Pt8Ge3Si5 (Pm), neutral Ge-on-Si antisite (site 2 of 4), 32-atom cell by r²SCAN => density of electronic states g(E) within roughly 0.4 eV on either side of the Fermi level 0.252 states/eV per atom
hexagonal NbB2 by vdW-DF-C09 (remark: doubtful) => density of electronic states g(E) within roughly 0.4 eV on either side of the Fermi level 0.322 states/eV per atom